First-principles data

O$_2$Ta in I4$_1$/a, #88, T/K = 300 by r2SCAN meta-GGA -> intragranular κ$_{lat}$ along the a axis (grain size 100 nm) 4.1 W m-1 K-1, lattice thermal conductivity along the b axis within a single 100 nm grain 4.1 W m-1 K-1, c-axis κ$_{ph}$ within one 100 nm crystallite 5.2 W m-1 K-1
Al$_2$CoPt$_2$RuTi$_2$ in C222, #21 by TM (remark: doubtful: it includes the strain energy of another functional's geometry) -> energy of mixing ΔE$_{mix}$ (reference states: TiCoPtAl and TiRuPtAl, both in space group I$\bar{4}$m2) 6.169 meV per atom